Crystal; Symmetry; Theory; Remark; Result
orthorhombic Li₇Cu; No. 65; DFT (PBEsol); -; cell volume (16 atoms) 281.1 Å³
trigonal BaGaSiH; No. 164; r²SCAN+D3; -; unit cell volume (8 atoms) 164.0 Å³
Al2BiSbO8; Cmmm; BLYP; -; conventional cell volume (24 atoms) 283.1 Å³
ScHfZr; Pmmn; r2SCAN meta-GGA; -; "unit cell volume 279.2 Å³; number of atoms in the cell 12"
cubic SnC₇; No. 215; AM05+SOC; -; "unit cell volume 63.85 Å³; number of atoms in the cell 8"
Hf3Mn2In; Cmmm; r2SCAN meta-GGA; doubtful: a missing or small moment may come from starting with too little spin, or none; "volume of the unit cell 210.7 Å³; number of formula units Z 2"
AlNbO4; Pnc2; SevenNet-0 (machine-learned potential); -; "volume of the conventional unit cell 126.0 Å³; number of atoms in the cell 12; volume per atom 10.50 Å³"
KSbO3; R-3; DFT (PBE); -; "cell volume (hexagonal axes, Z = 6) 484.0 Å³; volume per atom 16.13 Å³"
trigonal AlBN₂; No. 164; revPBE+D3(BJ); doubtful: it relaxed to a cell whose proportions differ from the given one's by over 8%; "unit cell volume 90.09 Å³; number of atoms in the cell 8"
monoclinic PbTeO₃; No. 11; DFT (PBEsol); -; "cell volume 170.2 Å³; number of formula units Z 2"
benitoite (BaTiSi₃O₉); -; r2SCAN meta-GGA; -; volume of the conventional unit cell (28 atoms) 375.5 Å³
orthorhombic NiCoRuSi₂; No. 51; r2SCAN meta-GGA; -; volume of the conventional unit cell (10 atoms) 123.8 Å³